Simulation summary

At the DFT (r2SCAN) level, Pu4NpO10 (space group I4/m, tetragonal) shows a m_h (∥ ab) of 49 m₀.